Ag3GaS3 (P21/c)
functional: r2SCAN
unit cell volume (Z = 4): 576.2 Å³
volume per atom: 20.58 Å³